We ran r2SCAN+rVV10 on Zr2SnO6 (P-3m1, No. 164) and found that its volume of the unit cell is 98.01 Å³, its number of formula units Z is 1 and its volume per atom is 10.89 Å³.

We ran r2SCAN+D4 on tetragonal LaOCl (P4/nmm) and found that its cell volume is 116.8 Å³ and its number of atoms in the cell is 6.

When AuAlS2 (P42/m, No. 84) is calculated with rev-vdW-DF2, the volume of the conventional unit cell (8 atoms) is 201.5 Å³ and the volume per atom is 25.18 Å³.

We ran MACE-MPA-0 (machine-learned potential) on Rh2SiAs (Pmc21, No. 26) and found that its unit-cell volume is 120.5 Å³ and its number of formula units Z is 2.

We ran DFT-PBEsol on ScZrCo2 (Fm-3m, No. 225) and found that its cell volume (16 atoms) is 241.8 Å³ and its volume per atom is 15.11 Å³.

We ran DFT-r2SCAN on Mo2FeTe4 (P-1, No. 2) and found that its cell volume is 349.5 Å³, its number of atoms in the cell is 14 and its volume per atom is 24.96 Å³.

We ran MACE-MPA-0 (machine-learned potential) on Nb6CuAsP (P-6, No. 174) and found that its unit cell volume is 146.2 Å³ and its number of atoms in the cell is 9.

We ran DFT-HSE06 on BeMnTe2 (I-42d, No. 122) (remark: not the ground state) and found that its cell volume V is 433.3 Å³ and its number of formula units Z is 4.

When LiSbSiO4 (P21, No. 4) is calculated with r2SCAN+U, the unit cell volume (Z = 2) is 190.3 Å³.

When La7TcBr12 (R-3) is calculated with r2SCAN+rVV10, the unit cell volume (hexagonal axes, Z = 3) is 2116 Å³ and the volume per atom is 35.27 Å³.

When K3Rh2 (P3, No. 143) is calculated with DFT-r2SCAN, the unit cell volume is 3728 Å³ and the number of formula units Z is 15.

When YPdGa6 (P4/mmm, No. 123) is calculated with SevenNet-l3i5 (machine-learned potential), the conventional cell volume (Z = 1) is 152.5 Å³.

When YLiOTe (P3m1, No. 156) is calculated with DFT-PBE, the cell volume V (4 atoms) is 86.12 Å³.

When CuSnO2 (P4mm, No. 99) is calculated with vdW-DF-cx (remark: doubtful: it relaxed to a cell whose proportions differ from the given one's by over 8%), the volume of the conventional unit cell (Z = 1) is 56.65 Å³.

We ran DFT-r2SCAN on K2PtC2 (P-3m1) and found that its unit cell volume is 118.6 Å³ and its number of formula units Z is 1.

We ran DFT-r2SCAN on CePd2Al8 (C2/m, No. 12) and found that its unit-cell volume (22 atoms) is 389.0 Å³.

We ran MACE-MPA-0 (machine-learned potential) on CrCo2Sn (Fm-3m) and found that its conventional cell volume is 213.4 Å³ and its number of formula units Z is 4.

We ran DFT-PBEsol on Zr2P2S (I4/mmm, No. 139) and found that its volume of the unit cell is 294.5 Å³ and its number of formula units Z is 2.

We ran r2SCAN+D4 on GaTiTeSe2Cl (P-3m1, No. 164) and found that its unit cell volume is 311.9 Å³ and its number of formula units Z is 2.

When Bi3Ir8Sb5Se5S3 (R3) is calculated with DFT-r2SCAN, the volume of the conventional unit cell (hexagonal axes) is 1442 Å³ and the number of atoms in the cell is 72.

When Sb2InSn (Cmmm, No. 65) is calculated with DFT-HSE06, the unit cell volume (8 atoms) is 225.9 Å³.

We ran DFT (LDA) on CdGeTeO6 (P312, No. 149) and found that its cell volume (Z = 1) is 103.4 Å³.

We ran r2SCAN+rVV10 on Sr6P2NSe (P21/c, No. 14) and found that its unit cell volume is 582.2 Å³ and its number of atoms in the cell is 20.

We ran DFT-r2SCAN on RbLuCu2P2 (P-3m1, No. 164) and found that its cell volume V is 122.2 Å³, its number of formula units Z is 1 and its volume per atom is 20.36 Å³.